LiMgAuSn (F-43m, no. 216), p-type transport | r2SCAN+SOC (remark: The undoped crystal's own electrons and holes change the coefficient by 10 μV/K or more up to 10²⁰ per cm³ at 300 K, up to 10²¹ at 600 K and up to 10²¹ at 900 K, and the second set's often at heavier doping and lower temperature too. Those values, of which some even have their sign reversed, hang on the overlap, and on giving electrons and holes the same relaxation time. r2SCAN can close a real gap. HSE06 gives these bands no gap) | absolute Seebeck coefficient S(T = 900 K) at doping level N = 1e+18 cm⁻³ -2 μV K⁻¹ | absolute Seebeck coefficient S(T = 900 K) at doping level N = 1e+19 cm⁻³ -2 μV K⁻¹ | absolute Seebeck coefficient S(T = 900 K) at doping level N = 1e+20 cm⁻³ -2 μV K⁻¹ | absolute Seebeck coefficient S(T = 900 K) at doping level N = 1e+21 cm⁻³ 6 μV K⁻¹
NH₄MgBr₃ (P6₃, no. 173) | r2SCAN+rVV10 | average atomic basin volume of nitrogen from Bader analysis 17.2 Å³ | average atomic basin volume of hydrogen from Bader analysis 3.2 Å³ | average atomic basin volume of magnesium from Bader analysis 5.8 Å³ | average atomic basin volume of bromine from Bader analysis 39.4 Å³
β-Pb₃V₂O₈ | r2SCAN | energy above the ground-state hull 0.0 meV per atom | cohesive energy (E_coh) 5.19 eV/atom | density 7.01 g/cm³ | formation energy E_f calculated with spin–orbit coupling (SOC) -1.998 eV/atom; vs experiment: formation enthalpy -2374 kJ/mol, or -1.893 eV/atom (298 K)
Sr₂GeO₄ (Pna2₁, no. 33), F dopant on an O site, site 4a at 0.14 0.33 0.61, in the growth that favours it most | r2SCAN with HSE06 band edges | formation energy with the Fermi level at midgap 0.56 eV
Na₂Ni(CO₃)(PO₄) (P1, no. 1) | r2SCAN+U | average partial charge on sodium by Bader partitioning 0.90 e | average partial charge on nickel by Bader partitioning 1.50 e | average partial charge on carbon by Bader partitioning 2.38 e | average partial charge on phosphorus by Bader partitioning 3.87 e | average partial charge on oxygen by Bader partitioning -1.36 e
NbRhPt (Cmcm, no. 63) | r2SCAN | spectral position of the reflectivity minimum 440 nm | reflectance at the dip minimum 54 %
Ce2CdN2Te2 (P42/nmc) | r2SCAN shifted to the HSE06 gap+SOC | calculated absorption onset energy minus bandgap 0.06 eV | direct optical absorption onset E_onset at 10 μm⁻¹ 1.57 eV | α_dir(589 nm) 20 per μm | maximum theoretical PV efficiency for a 0.5-micrometer-thick absorber (direct absorption only) 30.5 %
Sc2S3 (C2/c), holes | HSE06+SOC | absolute Seebeck coefficient S(T = 600 K) at doping level N = 1e+18 cm⁻³ 579 μV K⁻¹ | absolute Seebeck coefficient S(T = 600 K) at doping level N = 1e+19 cm⁻³ 385 μV K⁻¹ | absolute Seebeck coefficient S(T = 600 K) at doping level N = 1e+20 cm⁻³ 218 μV K⁻¹ | absolute Seebeck coefficient S(T = 600 K) at doping level N = 1e+21 cm⁻³ 116 μV K⁻¹
SnS₂ (Fd-3m, no. 227), Al dopant on a Sn site, in the growth that favours it most | r2SCAN with HSE06 band edges | formation energy at the VBM for charge state +1 0.68 eV | formation energy at the VBM for charge state 0 1.18 eV | formation energy at the VBM for charge state -1 1.89 eV
Li3MnV2Se6 (C2/m) | r2SCAN | plasma energy 1.44 eV | rms Fermi velocity ⟨v_F²⟩^(1/2) 2.54 ×10⁵ m/s | ρ0 × λ 63.3 ×10⁻¹⁶ Ω m² | smallest intraband plasma frequency 1.25 eV | Drude plasma energy (maximum over directions) 1.55 eV | electrical resistivity times electron mean free path (ρ·λ) for transport along the best axis 54.1 ×10⁻¹⁶ Ω m²
TiCuGe (I4/mmm, no. 139) | r2SCAN (remark: metallic, and in good metals electrons carry most of the heat) | electron thermal conductivity ke at 300 K (WF law) 56 W/m-K | B/G ratio 1.77 | longitudinal acoustic velocity 6.02 km/s | transverse sound velocity 3.42 km/s | average sound speed v_avg 3.80 km/s | characteristic Debye temperature Θ 465 K | minimum phonon thermal conductivity 1.2 W/m-K
MgTi₅N₆ (C2/m, no. 12), neutral N vacancy defect, N-rich | r2SCAN | formation energy 3.40 eV